TiRh5 intermetallic (space group Cmmm) by DFT-r2SCAN => principal component of the electric field gradient at the titanium site 1.19 ×10²¹ V/m², (Vxx − Vyy)/Vzz at the Ti site 0.54, abs(CQ) for Ti 7.08 MHz, highest ν_NQR(Ti) 1.47 MHz
thallium tetracyanoborate (space group I4_1/a) by DFT-r2SCAN => principal component of the electric field gradient at the thallium site -2.49 ×10²¹ V/m², (Vxx − Vyy)/Vzz at the Tl site 0.00, principal component of the electric field gradient at the boron site 0.022 ×10²¹ V/m², (Vxx − Vyy)/Vzz at the B site 0.00, abs(CQ) for B 0.021 MHz, highest ν_NQR(B) 0.011 MHz
cesium gold uranium iodide CsAu2UI8 (space group C2/m) by r²SCAN+rVV10 => principal component of the electric field gradient at the cesium site -3.67 ×10²¹ V/m², (Vxx − Vyy)/Vzz at the Cs site 0.46, abs(CQ) for Cs 0.305 MHz, highest ν_NQR(Cs) 0.064 MHz
hafnium molybdenum phosphide HfMoP (space group P-62m) by DFT-r2SCAN => principal component of the electric field gradient at the hafnium site 13.2 ×10²¹ V/m², (Vxx − Vyy)/Vzz at the Hf site 0.79, abs(CQ) for Hf 1079 MHz, highest ν_NQR(Hf) 216 MHz, principal component of the electric field gradient at the molybdenum site 4.05 ×10²¹ V/m², (Vxx − Vyy)/Vzz at the Mo site 0.33
Ir3Se2Te4 (space group C2/m) by DFT-r2SCAN => principal component of the electric field gradient at the selenium site 15.5 ×10²¹ V/m², (Vxx − Vyy)/Vzz at the Se site 0.90
BTe (space group R-3m) by r²SCAN+rVV10 => principal component of the electric field gradient at the boron site -1.80 ×10²¹ V/m², (Vxx − Vyy)/Vzz at the B site 0.00, abs(CQ) for B 1.77 MHz, highest ν_NQR(B) 0.884 MHz, principal component of the electric field gradient at the tellurium site -33.1 ×10²¹ V/m², (Vxx − Vyy)/Vzz at the Te site 0.00
Y4RhAl intermetallic (space group F-43m) by DFT-r2SCAN => principal component of the electric field gradient at the rhodium site 9.99 ×10²¹ V/m², (Vxx − Vyy)/Vzz at the Rh site 0.00, principal component of the electric field gradient at the aluminum site 1.24 ×10²¹ V/m², (Vxx − Vyy)/Vzz at the Al site 0.00, abs(CQ) for Al 4.38 MHz, highest ν_NQR(Al) 1.31 MHz
LaSSe (space group I4/mmm) by DFT-r2SCAN => principal component of the electric field gradient at the lanthanum site -2.01 ×10²¹ V/m², (Vxx − Vyy)/Vzz at the La site 0.00, abs(CQ) for La 10.0 MHz, highest ν_NQR(La) 2.14 MHz, principal component of the electric field gradient at the selenium site -23.6 ×10²¹ V/m², (Vxx − Vyy)/Vzz at the Se site 0.33
AcAg2 intermetallic (space group P6/mmm) by DFT-r2SCAN => principal component of the electric field gradient at the actinium site 6.02 ×10²¹ V/m², (Vxx − Vyy)/Vzz at the Ac site 0.00, principal component of the electric field gradient at the silver site 10.9 ×10²¹ V/m², (Vxx − Vyy)/Vzz at the Ag site 0.00
hafnium tungsten oxide HfWO4 (space group Cmmm) by r²SCAN+U => principal component of the electric field gradient at the hafnium site 16.6 ×10²¹ V/m², (Vxx − Vyy)/Vzz at the Hf site 0.11, abs(CQ) for Hf 1356 MHz, highest ν_NQR(Hf) 290 MHz, principal component of the electric field gradient at the tungsten site -34.7 ×10²¹ V/m², (Vxx − Vyy)/Vzz at the W site 0.99
BaNiZn3 (space group Pm-3m) by DFT-r2SCAN => principal component of the electric field gradient at the barium site 0.00 ×10²¹ V/m², principal component of the electric field gradient at the nickel site 0.00 ×10²¹ V/m², principal component of the electric field gradient at the zinc site -12.0 ×10²¹ V/m², (Vxx − Vyy)/Vzz at the Zn site 0.00, abs(CQ) for Zn 35.4 MHz, highest ν_NQR(Zn) 10.6 MHz
rubidium zinc nickel fluoride Rb3Zn2NiF9 (space group P-3m1) by r²SCAN+U => principal component of the electric field gradient at the zinc site -0.017 ×10²¹ V/m², (Vxx − Vyy)/Vzz at the Zn site 0.47, abs(CQ) for Zn 0.051 MHz, highest ν_NQR(Zn) 0.015 MHz, principal component of the electric field gradient at the nickel site 0.009 ×10²¹ V/m², (Vxx − Vyy)/Vzz at the Ni site 0.31
CoPdIn2 intermetallic (space group P4/mmm) by DFT-r2SCAN => principal component of the electric field gradient at the cobalt site 3.50 ×10²¹ V/m², (Vxx − Vyy)/Vzz at the Co site 0.00, abs(CQ) for Co 35.6 MHz, highest ν_NQR(Co) 7.62 MHz, principal component of the electric field gradient at the palladium site -0.50 ×10²¹ V/m², (Vxx − Vyy)/Vzz at the Pd site 0.00
hafnium copper silicide HfCuSi (space group I4/mmm) by DFT-r2SCAN => principal component of the electric field gradient at the hafnium site -0.62 ×10²¹ V/m², (Vxx − Vyy)/Vzz at the Hf site 0.00, abs(CQ) for Hf 50.5 MHz, highest ν_NQR(Hf) 10.8 MHz, principal component of the electric field gradient at the copper site 1.61 ×10²¹ V/m², (Vxx − Vyy)/Vzz at the Cu site 0.66
Ni5CuIn2 intermetallic (space group Pbam) by DFT-r2SCAN => principal component of the electric field gradient at the copper site -3.33 ×10²¹ V/m², (Vxx − Vyy)/Vzz at the Cu site 0.16, abs(CQ) for Cu 17.7 MHz, highest ν_NQR(Cu) 8.90 MHz, principal component of the electric field gradient at the indium site -0.76 ×10²¹ V/m², (Vxx − Vyy)/Vzz at the In site 0.28
tetragonal palladium difluoride by DFT-r2SCAN => principal component of the electric field gradient at the fluorine site -11.8 ×10²¹ V/m², (Vxx − Vyy)/Vzz at the F site 0.58
Mg3Ag6Ga (space group P21/m) by DFT-r2SCAN => principal component of the electric field gradient at the gallium site -2.81 ×10²¹ V/m², (Vxx − Vyy)/Vzz at the Ga site 0.39, abs(CQ) for Ga 11.6 MHz, highest ν_NQR(Ga) 5.95 MHz
CaN4Sc2Si (space group Cmcm) by DFT-r2SCAN => principal component of the electric field gradient at the calcium site -1.33 ×10²¹ V/m², (Vxx − Vyy)/Vzz at the Ca site 0.36, abs(CQ) for Ca 1.31 MHz, highest ν_NQR(Ca) 0.278 MHz, principal component of the electric field gradient at the scandium site 2.79 ×10²¹ V/m², (Vxx − Vyy)/Vzz at the Sc site 0.25
ScIn2Ga (space group P4/mmm) by DFT-r2SCAN => principal component of the electric field gradient at the scandium site 0.30 ×10²¹ V/m², (Vxx − Vyy)/Vzz at the Sc site 0.00, abs(CQ) for Sc 1.57 MHz, highest ν_NQR(Sc) 0.337 MHz, principal component of the electric field gradient at the indium site 10.0 ×10²¹ V/m², (Vxx − Vyy)/Vzz at the In site 0.32
Y2Ni4IrGa3 intermetallic (space group P-4m2) by DFT-r2SCAN => principal component of the electric field gradient at the yttrium site -1.91 ×10²¹ V/m², (Vxx − Vyy)/Vzz at the Y site 0.31
C20H18N8NiS4 (space group P-1) by r²SCAN+rVV10 => principal component of the electric field gradient at the nickel site -15.2 ×10²¹ V/m², (Vxx − Vyy)/Vzz at the Ni site 0.62, abs(CQ) for Ni 59.4 MHz, highest ν_NQR(Ni) 31.5 MHz
MnCo4In intermetallic (space group F-43m) by DFT-r2SCAN => principal component of the electric field gradient at the manganese site 0.00 ×10²¹ V/m², principal component of the electric field gradient at the cobalt site -3.67 ×10²¹ V/m², (Vxx − Vyy)/Vzz at the Co site 0.00, abs(CQ) for Co 37.2 MHz, highest ν_NQR(Co) 7.98 MHz, principal component of the electric field gradient at the indium site 0.00 ×10²¹ V/m²
FeCo7 intermetallic (space group Cmmm) by DFT-r2SCAN => principal component of the electric field gradient at the iron site 0.26 ×10²¹ V/m², (Vxx − Vyy)/Vzz at the Fe site 0.22
Ca3Pt3Zn intermetallic (space group Cmcm) by DFT-r2SCAN => principal component of the electric field gradient at the zinc site 10.3 ×10²¹ V/m², (Vxx − Vyy)/Vzz at the Zn site 0.54, abs(CQ) for Zn 30.2 MHz, highest ν_NQR(Zn) 8.63 MHz